First-principles data

Crystal; Symmetry; Functional; Result
CaAg8Zn4; I4/mmm; r²SCAN; "EPC constant λ 0.31; share of the total EPC constant due to the three lowest-frequency phonon branches 14 %; T_c 0.00 K; T_c^aniso 0.00 K; electronic specific heat coefficient γ including electron-phonon enhancement 13 mJ/(K² mol of formula units); N(E_F) for both spins 0.31 per eV per atom"
Sc4Bi3Se; Cmmm; r²SCAN; "EPC constant λ 0.24; share of the total EPC constant due to the three lowest-frequency phonon branches 9 %; T_c 0.00 K; T_c^aniso 0.00 K; electronic specific heat coefficient γ including electron-phonon enhancement 8.0 mJ/(K² mol of formula units); N(E_F) for both spins 0.34 per eV per atom"
tetragonal CaFe4Al8; I4/mmm; PBEsol; "electron-phonon mass enhancement parameter λ of minority-spin carriers 0.58; λ_tr (minority spin) 0.53"
trigonal IrAuSn2; P-3m1; PBEsol with spin–orbit coupling; "EPC constant λ 0.47; share of the total EPC constant due to the three lowest-frequency phonon branches 52 %; T_c 0.50 K; T_c^aniso 0.54 K; T_c^McMillan 0.58 K; critical temperature T_c estimated with the Allen–Dynes equation 0.59 K"
cubic RuPdP; F-43m; r²SCAN; "EPC constant λ 0.20; share of the total EPC constant due to the three lowest-frequency phonon branches 54 %; T_c 0.00 K; T_c^aniso 0.00 K; electronic specific heat coefficient γ including electron-phonon enhancement 3.1 mJ/(K² mol of formula units); N(E_F) for both spins 0.37 per eV per atom"
tetragonal Er2Mg2Ru; I4/mmm; r²SCAN; "EPC constant λ 0.23; share of the total EPC constant due to the three lowest-frequency phonon branches 24 %; SC transition temperature with 4f magnetism ignored 0.00 K; superconducting transition temperature from an anisotropic calculation without 4f moments 0.00 K; electronic specific heat coefficient γ including electron-phonon enhancement 6.7 mJ/(K² mol of formula units); N(E_F) for both spins 0.46 per eV per atom"